[r²SCAN] copper germanium sulfide (Cm): unit cell volume = 444.3 Å³, number of atoms in the cell = 24, volume per atom = 18.51 Å³